| compound | space group | system | theory | result |
|---|---|---|---|---|
| Na$_{3}$LaEr$_{2}$S$_{6}$ | C2/m | - | DFT (r2SCAN) | enthalpy of formation -2.1 eV/atom |
| NbWS$_{2}$Te$_{2}$ | Cm | two-dimensional crystal, 1L | r2SCAN+D3(BJ) | cleaving energy 0.5 J/m^2 |